DFT results

Ru<sub>6</sub>Li<sub>2</sub>NaO<sub>12</sub> in P-6, hexagonal; r2SCAN; enthalpy of formation: -1.3 eV/atom
AlNaCs<sub>2</sub>Cl<sub>6</sub> in Fm-3m, cubic; r2SCAN+rVV10; enthalpy of formation: -2.2 eV/atom
BaCuSnSe3 in P21/m; r2SCAN+rVV10; enthalpy of formation: -1.0 eV/atom
Sn<sub>4</sub>AsTe<sub>2</sub>Se in P2/m, monoclinic; r2SCAN+rVV10; enthalpy of formation: -0.2 eV/atom
Au<sub>2</sub>Mg<sub>2</sub>Ca in I4/mmm, tetragonal; r2SCAN; enthalpy of formation: -0.6 eV/atom
Rh<sub>2</sub>Si in Pnma, orthorhombic; BLYP; enthalpy of formation: -0.6 eV/atom
La2YCu3O6 in C2/m; SevenNet-0+D3(BJ) (machine-learned potential); enthalpy of formation: -2.4 eV/atom
AlIn<sub>3</sub>As<sub>2</sub>Sb<sub>2</sub> in Amm2, orthorhombic; PBEsol; enthalpy of formation: -0.1 eV/atom
Hf3ZrO in Pm-3m; r2SCAN; enthalpy of formation: -1.1 eV/atom
aluminium tantalate (AlTaO<sub>4</sub>) in Cmmm, orthorhombic; PBEsol; enthalpy of formation: -3.0 eV/atom
ZrGe<sub>3</sub>S<sub>2</sub>Se<sub>6</sub> in Pm, monoclinic; LDA; enthalpy of formation: -0.5 eV/atom
Cr<sub>2</sub>ZnSe<sub>4</sub> in Fd-3m, cubic; r2SCAN; enthalpy of formation: -0.9 eV/atom